Calculated properties

Task: estimate the r²SCAN+rVV10 result for CsNa2Sn3Sb3 (#156).
Answer: cell volume V 309.7 Å³ and number of atoms in the cell 9

Q: What does MACE-MPA-0 (machine-learned potential) give for VNiSi (Pnma)?
A: The conventional cell volume (12 atoms) is 146.0 Å³.

Task: estimate the r2SCAN result for TiPdPb (#216).
Answer: cell volume V 247.1 Å³, number of atoms in the cell 12 and volume per atom 20.59 Å³

Task: estimate the HSE12 result for SrHg3Ga (#107).
Answer: volume of the unit cell (Z = 2) 255.9 Å³

Q: What does PBE give for LuNiC2 (#38)?
A: The volume of the unit cell is 93.33 Å³ and the number of formula units Z is 2.

Task: estimate the r²SCAN+rVV10 result for Li2LaPd2 (I4/mmm).
Answer: volume of the conventional unit cell 193.0 Å³ and number of formula units Z 2

Task: estimate the r2SCAN result for HfV6Rh (#6).
Answer: cell volume 815.9 Å³ and number of formula units Z 7

Q: What does PBEsol+D3(BJ) give for CsAlC2S3O3 (#1)?
A: The cell volume is 172.5 Å³ and the number of atoms in the cell is 10.

Task: estimate the PET-OMat-S (machine-learned potential) result for α-hafnium.
Answer: unit-cell volume 44.81 Å³ and number of atoms in the cell 2

Q: What does RPBE give for ordered Hf0.2Zr0.6Ti0.2N (#44)?
A: The conventional cell volume (20 atoms) is 236.7 Å³.

Q: What does PBE give for WRuB4 (P-6m2)?
A: The cell volume (Z = 1) is 55.62 Å³ and the volume per atom is 9.270 Å³.

Task: estimate the r²SCAN+D3(BJ) result for AsPS3 (#7).
Answer: cell volume V (Z = 4) 461.7 Å³

Task: estimate the r²SCAN+rVV10 result for RaRe2O8 (#164).
Answer: conventional cell volume 200.1 Å³ and number of atoms in the cell 11

Task: estimate the r²SCAN+rVV10 result for MoSn3Te8 (#156) (remark: doubtful: it relaxed to a cell whose proportions differ from the given one's by over 8%).
Answer: cell volume V (Z = 1) 369.2 Å³

Task: estimate the r2SCAN result for CaOsSi (#129).
Answer: cell volume (Z = 2) 121.4 Å³ and volume per atom 20.24 Å³

Task: estimate the r2SCAN result for ScZr2Ni4Si4 (#71).
Answer: unit cell volume 312.4 Å³ and number of formula units Z 2

Q: What does PBEsol give for ordered In0.5Ga0.5As0.75Sb0.25 (#8)?
A: The conventional cell volume is 428.3 Å³ and the number of atoms in the cell is 16.

Q: What does r2SCAN give for ZrVAs (#139)?
A: The unit cell volume is 199.7 Å³ and the number of atoms in the cell is 12.

Task: estimate the PET-OMat-S (machine-learned potential) result for TaIrGa5 (#123).
Answer: unit-cell volume (Z = 1) 118.2 Å³

Task: estimate the LDA result for ilmenite sodium niobate.
Answer: volume of the unit cell (hexagonal axes, 30 atoms) 369.4 Å³

Q: What does PET-MAD-S 1.6 (machine-learned potential) give for MgAg2SnTe4 (#111)?
A: The unit cell volume (8 atoms) is 268.9 Å³.

Task: estimate the LDA result for PbMgSn2Se4 (Cmmm).
Answer: unit cell volume 404.6 Å³ and number of atoms in the cell 16

Q: What does LDA give for PbZrO3 (P4mm)?
A: The conventional cell volume is 70.51 Å³ and the number of atoms in the cell is 5.

Task: estimate the r²SCAN+D4 result for C4H5F3O3 (#2).
Answer: volume of the unit cell (30 atoms) 289.2 Å³